Computed values

Task: estimate the r2SCAN result for MgFeRh2 [P4/mmm].
Answer: Fe–Rh nearest-neighbor distance 2.58 Å and Mg–Rh nearest-neighbor distance 2.69 Å

Task: estimate the r²SCAN+rVV10 with HSE06 band edges result for Se_{Cd} in cubic Be1 Cd3 Se4 [P-43m, cubic].
Answer: ZPL position for hole capture by a center of charge -2 1.53 eV, relaxation energy for hole capture in charge state -2 0.46 eV, mean phonon energy ħω for hole capture at q = -2 19 meV, lower bound to the Huang-Rhys S factor for hole capture at a centre in charge state -2 23.6, classical hole capture barrier (q = -2) 0.63 eV and luminescence band maximum for radiative capture of a hole by the defect with charge -2 1.07 eV